{"compound": "ZrBi2", "space_group": "No. 58", "method": "r²SCAN+rVV10", "total magnetic moment [μB per formula unit]": 0.00}
{"compound": "YRhZn2", "space_group": "Cmcm", "method": "r2SCAN", "total magnetic moment [μB per formula unit]": 0.00}
{"compound": "VFeAu4", "space_group": "No. 65", "method": "PBEsol", "remark": "doubtful", "total magnetic moment [μB per formula unit]": 0.00}
{"compound": "CsVTe2", "space_group": "C2/c", "method": "vdW-DF-cx", "total magnetic moment [μB per formula unit]": 2.00}